Simulation summary

1. La4Co3Cu (space group Pmm2, #25): r²SCAN net spin moment 0.00 μ_B/atom
2. RuI2 (space group P-3m1): r²SCAN+rVV10 net spin moment 0.00 μ_B/atom
3. ZrCoPt2 (space group I4/mmm), (100) surface, 3.9 Å film: r²SCAN net spin moment 0.38 μ_B/atom
4. Cr2Cu5Ga3 (space group P4/nmm, #129): r²SCAN net spin moment 0.00 μ_B/atom
5. LaY2In2 (space group P-1): r²SCAN net spin moment 0.00 μ_B/atom
6. ordered Mg0.5Hg0.5O (space group R-3m, #166): r²SCAN net spin moment 0.00 μ_B/atom
7. Y3GaO (space group Cmcm): r²SCAN net spin moment 0.00 μ_B/atom
8. Cs5As2Br2 (space group Cmce): r²SCAN+rVV10 net spin moment 0.00 μ_B/atom
9. Mn2Pd5Au (space group Pbam): r²SCAN net spin moment 1.17 μ_B/atom
10. NiTi2O6 (space group P4_2/mnm, #136): r²SCAN net spin moment 0.00 μ_B/atom
11. V2CuSn (space group P4_2/mmc, #131): r²SCAN net spin moment 0.00 μ_B/atom
12. cubic LaAlO3 (space group Pm-3m): HSE net spin moment 0.00 μ_B/atom
13. MnFeSiO4 (space group Pnma): r²SCAN+U net spin moment 0.00 μ_B/atom
14. Sc3Ni3Si (space group Cmcm, #63): r²SCAN net spin moment 0.00 μ_B/atom
15. ThFeAl4 (space group Cmcm): r²SCAN net spin moment 0.00 μ_B/atom
16. MnRh5Al2 (space group P4/mmm, #123): r²SCAN net spin moment 0.00 μ_B/atom
17. Cs2TcP2 (space group Ibam): r²SCAN+rVV10 net spin moment 0.04 μ_B/atom
18. Co2NiGe (space group P4/mmm): PBEsol+SOC net spin moment 0.52 μ_B/atom
19. NaMgHg2F8 (space group C2/m, #12): r²SCAN net spin moment 0.08 μ_B/atom
20. Hf3Zn11 (space group Immm, #71): r²SCAN net spin moment 0.00 μ_B/atom
21. K2MnF4 (space group Fmmm, #69), constrained to the Rb2MnF4 lattice: GGA-PBEsol net spin moment 0.00 μ_B/atom
22. 2H-VTe2: r²SCAN+D3(BJ) net spin moment 0.33 μ_B/atom
23. Nb3Co8Zn (space group R3m): r²SCAN net spin moment 1.04 μ_B/atom
24. K2NiMo2O8 (space group Cmce, #64): r²SCAN+U net spin moment 0.00 μ_B/atom
25. LiGaO2 (space group Pnma, #62): r²SCAN+U net spin moment 0.00 μ_B/atom
26. CsRbIrCl4Br2 (space group I-4m2, #119), biaxially strained by +1.2% in the (001) plane: GGA-PBEsol net spin moment 0.11 μ_B/atom
27. HfRhCoGa(110) (space group F-43m, #216), film 8.6 angstroms in thickness: MS0 net spin moment 0.28 μ_B/atom
28. BaReF8 (space group P4/nmm): r²SCAN net spin moment 0.00 μ_B/atom
29. Mn2Co5SiB2 (space group P4/mbm, #127): r²SCAN net spin moment 0.97 μ_B/atom
30. Gd2Zr2O7 (space group Fd-3m): HSE net spin moment 0.00 μ_B/atom
31. Fe4Ga3 (space group I4/mmm, #139), constrained to the Fe4Al3 lattice: HSE net spin moment 1.58 μ_B/atom
32. Mn3RuGaSb5 (space group P21/c): r²SCAN+rVV10 (remark: the magnetic order is undecided) net spin moment 1.11 μ_B/atom